Computed values

Compound	Symmetry	Functional	Result
BeHg3S4	I-42m	PET-OMat-S+D3(BJ) (machine-learned potential)	volume of the conventional unit cell 354.7 Å³; number of formula units Z 2; volume per atom 22.17 Å³
ZrAg2Cs2Te4	P42/mcm	DFT (r2SCAN)	volume of the conventional unit cell 677.7 Å³; number of atoms in the cell 18